LAK gives orthorhombic Sr2(VO)3(SeO3)5 (Pnma, orthorhombic) an enthalpy of formation of -1.89 eV atom⁻¹.